When TlCa3N (Pm-3m) is calculated with DFT-r2SCAN, the room-temperature resistivity is 33.1 μΩ·cm. When Cu2ScSi2 (I4/mmm) is calculated with DFT-PBEsol, the room-temperature resistivity is 9.7 μΩ·cm. We ran DFT-PBEsol on PdCoAs (P4/nmm) and found that its room-temperature resistivity is 21.2 μΩ·cm. We ran DFT-PBEsol on Ru2ThGe2 (I4/mmm) and found that its room-temperature resistivity is 22.7 μΩ·cm. We ran DFT-r2SCAN on Al3GaSc (Cmmm) and found that its room-temperature resistivity is 12.8 μΩ·cm. We ran DFT-PBEsol on Pt2La (Fd-3m) (lattice parameters set to YPt2 values) and found that its room-temperature resistivity is 27.8 μΩ·cm. When Ru2CuNi (P3m1) is calculated with DFT-PBEsol, the room-temperature resistivity is 15.4 μΩ·cm. We ran DFT-r2SCAN on Ni3InN (Pm-3m) (remark: doubtful) and found that its room-temperature resistivity is 24.8 μΩ·cm. When AlB2-type TiB2 (P6/mmm) (at 1.5 GPa) is calculated with DFT-r2SCAN, the room-temperature resistivity is 6.7 μΩ·cm. In experiments on TiB2 (P6/mmm) at ambient pressure, the resistivity is 6.6 μΩ cm (single crystal, 298 K). When ordered Zr0.5Ti0.5N (R3m) is calculated with DFT-PBEsol, the room-temperature resistivity is 26.6 μΩ·cm. When Al2TaTi (P4/mmm) is calculated with DFT-r2SCAN, the room-temperature resistivity is 14.4 μΩ·cm. When L12 ScAl3 (Pm-3m) is calculated with DFT-r2SCAN, the room-temperature resistivity is 6.3 μΩ·cm.